SrNb2O6 in P21/c, F on O's site, site 4e at 0.25 0.14 0.37, in the growth that favours it most; r2SCAN with HSE06 band edges (remark: further charges may be stable); formation energy with Fermi level at valence band top (charge +1) -3.58 eV
In3AlP4 in P-43m, Pr on In's site, in the growth that favours it most; r2SCAN with HSE06 band edges; formation energy with Fermi level at valence band top (charge 0) 1.96 eV; formation energy with Fermi level at valence band top (charge -1) 4.61 eV
As2O5 in P212121, N on O's site, site 4a at 0.21 0.22 0.25, in equilibrium with the phases into which the crystal would decompose; r2SCAN with HSE06 band edges; formation energy with Fermi level at valence band top (charge +1) 3.99 eV; formation energy with Fermi level at valence band top (charge 0) 4.21 eV; formation energy with Fermi level at valence band top (charge -1) 6.62 eV
Sr<sub>2</sub>GaAlSe<sub>5</sub> in #36, Pr at the Sr position (PrSr), 4a site at x = 0, y = 0.12, z = 0.38, growth conditions giving the lowest defect formation energy; r2SCAN+rVV10 with HSE06 band edges; formation energy with Fermi level at valence band top (charge +1) -1.27 eV; formation energy with Fermi level at valence band top (charge 0) 0.97 eV
Ba<sub>2</sub>TiSi<sub>2</sub>O<sub>8</sub> in #100, Al at the Si position (AlSi), in the growth environment that most promotes this defect; r2SCAN with HSE06 band edges; formation energy with Fermi level at valence band top (charge +1) 1.16 eV; formation energy with Fermi level at valence band top (charge 0) 2.22 eV; formation energy with Fermi level at valence band top (charge -1) 3.46 eV
CuAsO<sub>4</sub> in #12, N at the O position (NO), chemical potentials from equilibrium with the compound's decomposition products, position 4i, (x, y, z) = (0.44, 0, 0.14); r2SCAN+rVV10 with HSE06 band edges (remark: further charges may be stable); formation energy with Fermi level at valence band top (charge +2) 0.83 eV; formation energy with Fermi level at valence band top (charge +1) 2.08 eV; formation energy with Fermi level at valence band top (charge -1) 6.30 eV
GeSiSe<sub>3</sub> in #12, P at the Si position (PSi), in the growth environment that most promotes this defect; r2SCAN+rVV10 with HSE06 band edges; formation energy with Fermi level at valence band top (charge +1) 0.75 eV; formation energy with Fermi level at valence band top (charge 0) 1.44 eV; formation energy with Fermi level at valence band top (charge -1) 1.91 eV
BaSr2AlO4F in I4/mcm, Mg on Al's site, in the growth that favours it most; r2SCAN with HSE06 band edges (remark: further charges may be stable); formation energy with Fermi level at valence band top (charge 0) 1.10 eV; formation energy with Fermi level at valence band top (charge -1) 2.44 eV
K<sub>3</sub>ErSi<sub>3</sub>O<sub>8</sub>(OH)<sub>2</sub> in #62, P at the Si position (PSi), Wyckoff position 8d at (0.1, 0.6, 0.91), chemical potential limit that minimizes the defect formation energy; r2SCAN with HSE06 band edges; formation energy with Fermi level at valence band top (charge +1) -2.58 eV; formation energy with Fermi level at valence band top (charge -1) 8.26 eV
Zn<sub>3</sub>TeS<sub>2</sub> in #9, missing Zn atom (VZn), 4a site at x = 0.04, y = 0.24, z = 0.5, growth conditions giving the lowest defect formation energy; r2SCAN with HSE06 band edges; formation energy with Fermi level at valence band top (charge +2) 1.83 eV; formation energy with Fermi level at valence band top (charge +1) 2.75 eV; formation energy with Fermi level at valence band top (charge 0) 2.46 eV; formation energy with Fermi level at valence band top (charge -1) 2.58 eV; formation energy with Fermi level at valence band top (charge -2) 3.65 eV
Ba<sub>4</sub>In<sub>2</sub>Te<sub>2</sub>Se<sub>5</sub> in #127, antisite Te on the Se sublattice (TeSe), 8k site at (0.34, 0.84, 0.2), growth conditions most favorable to the defect; r2SCAN+rVV10 with HSE06 band edges (remark: further charges may be stable); formation energy with Fermi level at valence band top (charge +1) 0.00 eV; formation energy with Fermi level at valence band top (charge 0) 0.30 eV
BaSrGeS4 in P21/m, Ge vacancy, in the growth that favours it most; r2SCAN+rVV10 with HSE06 band edges (remark: By its imaginary polar vibration the perfect crystal would distort at 0 K, and these numbers are for the undistorted form); formation energy with Fermi level at valence band top (charge -4) 9.53 eV
BaAl<sub>4</sub>S<sub>7</sub> in #31, antisite Al on the S sublattice (AlS), 4b lattice site, (x, y, z) = (0.25, 0.17, 0.03), growth limit where this defect forms most easily; r2SCAN with HSE06 band edges (remark: further charges may be stable); formation energy with Fermi level at valence band top (charge +3) -2.34 eV; formation energy with Fermi level at valence band top (charge +2) -0.69 eV; formation energy with Fermi level at valence band top (charge +1) 0.72 eV; formation energy with Fermi level at valence band top (charge 0) 3.17 eV; formation energy with Fermi level at valence band top (charge -1) 5.67 eV; formation energy with Fermi level at valence band top (charge -2) 9.15 eV
4H-tin disulfide in #186, antisite S on the Sn sublattice (SSn), in the growth environment that most promotes this defect; r2SCAN+rVV10 with HSE06 band edges (remark: further charges may be stable); formation energy with Fermi level at valence band top (charge +2) 2.14 eV; formation energy with Fermi level at valence band top (charge +1) 1.47 eV; formation energy with Fermi level at valence band top (charge 0) 1.77 eV
Ba<sub>6</sub>Sc<sub>2</sub>Al<sub>4</sub>O<sub>15</sub> in #13, antisite Al on the Sc sublattice (AlSc), in the growth environment that most promotes this defect; r2SCAN with HSE06 band edges (remark: further charges may be stable); formation energy with Fermi level at valence band top (charge -1) 5.91 eV; formation energy with Fermi level at valence band top (charge -2) 10.92 eV
ordered Cd<sub>0.5</sub>Zn<sub>0.5</sub>Se in #31, antisite Se on the Zn sublattice (SeZn), in the growth environment that most promotes this defect; r2SCAN+rVV10 with HSE06 band edges; formation energy with Fermi level at valence band top (charge +2) 1.08 eV; formation energy with Fermi level at valence band top (charge +1) 1.08 eV; formation energy with Fermi level at valence band top (charge 0) 1.39 eV; formation energy with Fermi level at valence band top (charge -1) 2.96 eV; formation energy with Fermi level at valence band top (charge -2) 4.10 eV
ordered Mg<sub>0.25</sub>Cd<sub>0.75</sub>Se in #215, Li at the Mg position (LiMg), in the growth environment that most promotes this defect; r2SCAN+rVV10 with HSE06 band edges (remark: further charges may be stable); formation energy with Fermi level at valence band top (charge +1) 1.13 eV; formation energy with Fermi level at valence band top (charge 0) 1.04 eV; formation energy with Fermi level at valence band top (charge -1) 1.42 eV
Ca<sub>6</sub>SnO<sub>8</sub> in #225, interstitial Ca (Ca<sub>i</sub>), in the growth environment that most promotes this defect; r2SCAN with HSE06 band edges (remark: further charges may be stable); formation energy with Fermi level at valence band top (charge +2) -5.85 eV; formation energy with Fermi level at valence band top (charge 0) 2.66 eV
CuAu-ordered Ga2SbAs in P-4m2, interstitial H, in the growth that favours it most; r2SCAN+rVV10 with HSE06 band edges; formation energy with Fermi level at valence band top (charge +1) 1.54 eV; formation energy with Fermi level at valence band top (charge -1) 2.47 eV
GeSiS<sub>3</sub> in #14, P at the Si position (PSi), in the growth environment that most promotes this defect; r2SCAN+rVV10 with HSE06 band edges; formation energy with Fermi level at valence band top (charge +1) -0.23 eV; formation energy with Fermi level at valence band top (charge 0) 1.73 eV; formation energy with Fermi level at valence band top (charge -1) 2.98 eV
monoclinic GaAlO<sub>3</sub>, interstitial Ga (Ga<sub>i</sub>), in the growth environment that most promotes this defect; r2SCAN with HSE06 band edges (remark: further charges may be stable); formation energy with Fermi level at valence band top (charge +1) 2.47 eV
Al4SnO7 in Pmn21, Sn on Al's site, site 4b at 0.24 0.67 0.01, in the growth that favours it most; r2SCAN with HSE06 band edges; formation energy with Fermi level at valence band top (charge +1) -0.79 eV; formation energy with Fermi level at valence band top (charge 0) 1.97 eV; formation energy with Fermi level at valence band top (charge -1) 4.48 eV
Cu<sub>3</sub>VSe<sub>4</sub> (copper vanadium selenide) in #215, N at the Se position (N<sub>Se</sub>), in the growth environment that most promotes this defect; r2SCAN with HSE06 band edges (remark: further charges may be stable); formation energy with Fermi level at valence band top (charge 0) 2.49 eV; formation energy with Fermi level at valence band top (charge -1) 2.77 eV
Rb<sub>2</sub>Li<sub>2</sub>SiO<sub>4</sub> in #2, N at the O position (NO), Wyckoff 2i, x = 0.14, y = 0.36, z = 0.61, growth conditions giving the defect its lowest formation energy; r2SCAN with HSE06 band edges; formation energy with Fermi level at valence band top (charge +2) 0.65 eV; formation energy with Fermi level at valence band top (charge +1) 1.02 eV; formation energy with Fermi level at valence band top (charge 0) 1.80 eV; formation energy with Fermi level at valence band top (charge -1) 4.71 eV